With SG4, we obtain for KNa$_2$Au$_3$SbAs (space group R3m, No. 160) a unit-cell volume (hexagonal axes) of 587.5 Å³, a number of formula units Z of 3 and a volume per atom of 24.48 Å³. Calculations on KCrSe$_2$ (space group R$\bar{3}$m, No. 166) with PBE yield a unit-cell volume (hexagonal axes) of 285.8 Å³ and a number of formula units Z of 3.